Calculated properties

L12 MgAg3 (Pm-3m) by r2SCAN => electron-phonon resistivity at 300 K 3.0 uOhm cm
N<sub>2</sub>TaTi (#36), constrained to the TaWN<sub>2</sub> lattice by HSEsol => theoretical E<sub>g</sub> 0.00 eV
CsPdRu2O8 (C2/m) by r2SCAN => Ru–O nearest-neighbor distance 1.73 Å, Pd–O nearest-neighbor distance 2.00 Å, Cs–O nearest-neighbor distance 3.13 Å
Hf<sub>3</sub>S<sub>8</sub>Sn<sub>2</sub> (#12), (100) face, top layer Sn, then 4 S by r2SCAN => Δz of surface Sn (positive away from the slab center) -0.18 Å
As<sub>3</sub>PS<sub>2</sub>Y<sub>6</sub> (#12) by r2SCAN => theoretical E<sub>g</sub> 0.00 eV
Mn<sub>4</sub>Nb<sub>5</sub>W (#123) by r2SCAN => elastic constant C<sub>11</sub> 411 GPa, elastic constant C<sub>12</sub> 148 GPa, elastic constant C<sub>13</sub> 135 GPa, elastic constant C<sub>33</sub> 424 GPa, elastic constant C<sub>44</sub> 65.2 GPa, elastic constant C<sub>66</sub> 66.9 GPa
F<sub>6</sub>K<sub>2</sub>Sb (#136) by r²SCAN shifted to the HSE06 gap => theoretical absorption edge offset above E<sub>g</sub> 0.17 eV, direct-transition absorption onset at α = 10 × 10⁴ cm⁻¹ 1.69 eV, optical absorption coefficient for vertical transitions at a wavelength of 589 nm 0.00 per μm, theoretical maximum power conversion efficiency of a 0.5 μm thick solar cell from direct absorption 4.8 %
wurtzite MgSe (P63mc), self-trapped hole by r²SCAN+rVV10 => self-trapping energy 0.04 eV, level energy relative to the VBM (E − E<sub>VBM</sub>) 0.86 eV, structural distortion energy ΔE<sub>dist</sub> 0.82 eV
WTiSn2Se8 (C2/m), -0.5% biaxial strain in the (001) plane by r2SCAN => cell length a 13.00 Å, lattice parameter b 7.785 Å, lattice constant c 7.211 Å, crystal density 5.971 g/cm3, average nearest-neighbor distance ⟨d<sub>NN</sub>⟩ 2.580 Å, minimum first-shell distance around Sn 2.742 Å
Au<sub>4</sub>Mn<sub>2</sub>Pd<sub>3</sub> (#12) by r2SCAN (remark: not the ground state) => total magnetic moment per atom 1.01 μB/atom
La2FeGe4 (Amm2) by r2SCAN (remark: doubtful; without LO-TO splitting) => maximum zone-center phonon frequency (no LO-TO splitting) 286 cm-1
Ba<sub>2</sub>Ni<sub>2</sub>Rh (#166) by SevenNet-0 (machine-learned potential) => elastic tensor component C<sub>11</sub> 100.9 GPa, elastic tensor component C<sub>12</sub> 51.05 GPa, elastic tensor component C<sub>13</sub> -0.10 GPa, elastic tensor component C<sub>33</sub> -1.07 GPa, elastic tensor component C<sub>44</sub> -0.01 GPa
CuNb<sub>5</sub>O<sub>10</sub>Sr<sub>2</sub> (#28) by r2SCAN => volume per atom 13.0 Å³/atom
ReO3-type ScF<sub>3</sub>(110)/rhombohedral KPrO<sub>2</sub>(0001) by r²SCAN+rVV10 => work of separation (WoS) 0.19 J/m², shortest nearest-neighbour distance across the interface 2.67 Å, interface dipole 3.03 eV
CdSeO<sub>4</sub>·H<sub>2</sub>O (#14) by r2SCAN => highest phonon frequency ω<sub>max</sub> 3358 cm-1, highest Γ-point LO phonon wavenumber 3358 cm-1, arithmetic mean of the phonon frequencies 670 cm-1, θ<sub>D</sub> (from mean phonon frequency) 1285 K, maximum phonon gap width Δω<sub>max</sub> 1591 cm-1, zero-point vibrational energy (ZPVE) 124.6 meV atom⁻¹
BaPd<sub>2</sub>Zn (#166) by r2SCAN => C<sub>abs</sub>/V of a small sphere in water (400–700 nm) 24 μm²/μm³, C<sub>abs</sub>/V of a small sphere in water (700–1350 nm) 8.3 μm²/μm³
BeMgSe<sub>2</sub> (#122), temperature: 300 by r²SCAN+rVV10 => largest principal value of the r2SCAN BTE lattice thermal conductivity tensor at 300 K 19.38 W/(m·K), r2SCAN-BTE orientationally averaged lattice thermal conductivity at 300 K in the isotopically pure limit 20.41 W/(m·K), relative weight of four-phonon processes in the scattering of heat-conducting phonons at 300 K (r2SCAN Boltzmann transport) 7.0 %, phonon mean-free-path at a normalised accumulated thermal conductivity of 0.5 at 300 K (Peierls–Boltzmann equation, r²SCAN) 107.8 nm, BTE-calculated LTC along the a axis at 300 K using r2SCAN 19.38 W/(m·K), lattice thermal cond. κ<sub>latt</sub> ∥ b (T = 300 K, r2SCAN, Boltzmann eq.) 19.38 W/(m·K)
MnO<sub>6</sub>TeZn (#163), T = 300 K by r²SCAN+U => median free path of the heat carriers 36 nm, median speed of heat-carrying phonons 3.4 km/s, median phonon lifetime (heat-carrying modes) 9.4 ps
CuKSe<sub>2</sub>TeZr (#63) by r²SCAN+rVV10 => E<sub>hull</sub> 17 meV atom⁻¹, cohesive energy 4.34 eV per atom, crystal density 5.05 g/cm3, heat of formation with spin-orbit effects included -1.177 eV per atom
SrCaMg2In4 (R-3m) by r2SCAN => C<sub>abs</sub>/V of a small sphere in water (400–700 nm) 16 μm²/μm³, C<sub>abs</sub>/V of a small sphere in water (700–1350 nm) 3.9 μm²/μm³
BaN<sub>2</sub>Si (#64) by r2SCAN => ion-clamped dielectric constant 4.90, ionic contribution to the dielectric constant 10.3, refractive index (RI) 2.21, optical anisotropy Δn 0.067, optical reflectivity at photon energies below E<sub>g</sub> 0.143, electronic polarizability α<sub>e</sub> 8.23 Å³ per formula unit
Na2N2F (R-3m) by phonons alone in r²SCAN, at 300 K => mean free path of conduction electrons at 300 K with the r2SCAN meta-GGA 6.3 nm
Cl<sub>5</sub>CsMnTl<sub>2</sub> (#140) by r²SCAN+U+rVV10 => per-axis rms displacement of Cs atoms from equilibrium at 0 K 0.050 Å, per-axis rms displacement of Tl atoms from equilibrium at 0 K 0.049 Å, per-axis rms displacement of Mn atoms from equilibrium at 0 K 0.054 Å, per-axis rms displacement of Cl atoms from equilibrium at 0 K 0.069 Å
Ga<sub>10</sub>La<sub>2</sub>Pd (#139) by r2SCAN => partial DOS of La 5d states at E<sub>F</sub> per eV and La atom 0.28, partial DOS of La 4f states at E<sub>F</sub> per eV and La atom 0.11, partial DOS of Pd 4d states at E<sub>F</sub> per eV and Pd atom 0.095, partial DOS of Ga 4s states at E<sub>F</sub> per eV and Ga atom 0.058, partial DOS of Ga 4p states at E<sub>F</sub> per eV and Ga atom 0.15